Calculated properties

[r2SCAN+rVV10 and r2SCAN] Y2BaS4 (Pnma, #62): average LO phonon energy = 38 meV
[DFT (r2SCAN)] GaSiO3 (P-31m): average LO phonon energy = 88 meV
[r2SCAN+U] 2H-CoAgO2: average LO phonon energy = 51 meV
[DFT (r2SCAN)] GaScO3 (C2/c, #15): average LO phonon energy = 78 meV